Computed values

At the rigid-ion Morse (force field) level, GeO<sub>2</sub> (space group P6<sub>3</sub>/mmc) shows a unit-cell volume (Z = 4) of 249.6 Å³.
According to optB88-vdW, Al<sub>6</sub>Lu<sub>2</sub>Pd (space group P-3m1) (remark: doubtful: the cell isn't fully relaxed) has a unit-cell volume (Z = 1) of 166.5 Å³ and a volume per atom of 18.50 Å³.
According to revPBE, MoBr3 (space group Pmmn) (remark: it relaxed far from the starting structure) has a unit-cell volume (Z = 4) of 847.0 Å³.
At the r²SCAN level, CoGe<sub>2</sub>Zr (space group P4/nmm) shows a unit-cell volume (Z = 2) of 129.2 Å³.
According to MACE-MPA-0 (machine-learned potential), Sr2CdBiSb (space group Cmc21) has a unit-cell volume (20 atoms) of 689.5 Å³.
According to r²SCAN, TlAlPAs (space group Cc) has a unit-cell volume (Z = 4) of 398.8 Å³.
According to GGA-PBE, ErFe4Al8 (space group I4/mmm, tetragonal) has a unit-cell volume of 377.8 Å³ and a number of formula units Z of 2.
According to GGA-PBE, CaCd2P2 (space group P-3m1) has a unit-cell volume (5 atoms) of 113.6 Å³ and a volume per atom of 22.71 Å³.
According to r²SCAN, ordered Ba<sub>0.5</sub>Sr<sub>0.5</sub>Mg<sub>2</sub> (space group F-43m) has a unit-cell volume (24 atoms) of 786.5 Å³ and a volume per atom of 32.77 Å³.
According to GGA-PBE, N<sub>3</sub>NbTa<sub>2</sub> (space group P-6m2) has a unit-cell volume (6 atoms) of 65.65 Å³.
According to r²SCAN, As<sub>2</sub>Ga<sub>2</sub>Rb<sub>3</sub> (space group Immm) has a unit-cell volume (14 atoms) of 454.2 Å³ and a volume per atom of 32.44 Å³.
At the r²SCAN level, Hg<sub>2</sub>Te<sub>3</sub>Zn (space group I2<sub>1</sub>2<sub>1</sub>2<sub>1</sub>) shows a unit-cell volume (Z = 4) of 711.7 Å³.